Computed values

crystal & space group & theory & Wulff-averaged surface energy from slabs optimized by a machine learning interatomic potential without DFT relaxation [J m-2] & surface area share of the dominant form in the equilibrium morphology (slabs relaxed by ML potential, not DFT) [%] & equilibrium crystal shape (ECS) flatness (slabs relaxed by ML potential, not DFT) & elongation of the Wulff polyhedron based on surface slabs relaxed by a machine-learned force field instead of DFT & ECS sphericity from MLFF-relaxed slabs without DFT relaxation \\
\hline
AlB2Fe2 & Cmmm, orthorhombic & a learned potential, on slabs that it relaxed and DFT didn't & 2.37 & 43 & 1.05 & 1.07 & 0.93 \\
Ba7O15Ti4 & I4/mmm, tetragonal & a learned potential, on slabs that it relaxed and DFT didn't & 0.81 & 52 & 1.96 & 1 & 0.81 \\